At the DFT-r2SCAN level, BaNi2Sn2 (C2/m) shows a spectral reflectance R(λ) at 450 nm of 34 %, a spectral reflectance R(λ) at 550 nm of 46 %, a spectral reflectance R(λ) at 633 nm of 52 % and a spectral reflectance R(λ) at 650 nm of 53 %.

At the DFT-r2SCAN level, Al10 La1 Pd2 (Fmmm, orthorhombic) shows a spectral reflectance R(λ) at 450 nm of 68 %, a spectral reflectance R(λ) at 550 nm of 71 %, a spectral reflectance R(λ) at 633 nm of 72 % and a spectral reflectance R(λ) at 650 nm of 72 %.